| crystal | case | functional | remark | ΔEf (charge state +1) [eV] | ΔEf (charge state 0) [eV] | ΔEf (charge state -1) [eV] |
|---|---|---|---|---|---|---|
| amorphous Si3N4 | Cl at an interstitial site (Cl_i), mean over sites, Fermi level at the valence band's top, against Cl2 molecules | HSE06 | this method failed its lab check in oxides; a learned potential made the glass | 0.18 | 1.59 | 2.58 |